DFT results

When Cd2 Se4 Sn1 [P-42m] is calculated with r²SCAN+rVV10, the electron band mass is 0.18 m_e.
When Cl1 In1 [Cmcm] is calculated with DFT (r2SCAN), the electron band mass is 0.28 m_e.
We ran r²SCAN+U on ilmenite-type NiMnO3 [R-3] and found that its electron band mass is 4.28 m_e.
We ran GLLB-SC on marcasite-type OsSb2 and found that its electron band mass is 0.58 m_e.